LuTa2B6 in P6/mmm was studied in r2SCAN, where its ΔH$_f$ equals -0.81 eV per atom.
Ca$_2$GePd$_4$Sb in Pmn2$_1$, orthorhombic was studied in PBEsol, where its atomic volume equals 19.3 Å³/atom.
the iron technetium oxide FeTcO$_3$ in Pna2$_1$, orthorhombic was studied in HSE06, where its atomic volume equals 10.4 Å³/atom.
Within r2SCAN+rVV10, GaLiN$_4$Si$_2$ in Pmn2$_1$, orthorhombic is found to have a magnetic moment of 0.00 μB per atom.
Within HSE06, CdTe2 in Pa-3 is found to have a computed direct gap E$_g$^dir of 1.39 eV.
Ca2Pd3Be in R-3m was studied in r2SCAN, where its atomic volume equals 17.5 Å³/atom.
the Sc-Ni-Be compound ScNi$_4$Be$_8$ in I4/mmm, tetragonal was studied in r2SCAN, where its ΔH$_f$ equals -0.30 eV per atom.
Within PBEsol, rock-salt hafnium carbide in Fm$\bar{3}$m, cubic (at 8 GPa) is found to have an electron-phonon resistivity at 300 K of 12.3 μΩ-cm. As measured, HfC (Fm-3m) at ambient pressure has a resistivity of 40 μΩ cm (ceramic).
Within r2SCAN+rVV10, Pd3ThSe4 in P42/mmc is found to have a computed E$_g$ of 0.00 eV.
CsAsOF4 in P21/c was studied in r2SCAN+rVV10, where its magnetic moment equals 0.00 μB per atom.
the Zr-Ni-Sn compound Zr$_3$Ni$_4$Sn$_3$ in P3m1, trigonal was studied in r2SCAN, where its ΔH$_f$ equals -0.62 eV per atom.
Within derived from r2SCAN and from Eliashberg theory (on PBEsol's linear response), Nb6PtCd in Pm-3 is found to have a B$_c$(0 K) of 372 mT.